First-principles data

ZnCuCa2 (Amm2, orthorhombic) by r²SCAN => width of hyperbolic range 0.00 eV, mean interband ε2 from 800 to 2500 nm 29
RhNb6Ta5 (Cmmm, orthorhombic) by r²SCAN => width of hyperbolic range 0.00 eV, mean interband ε2 from 800 to 2500 nm 52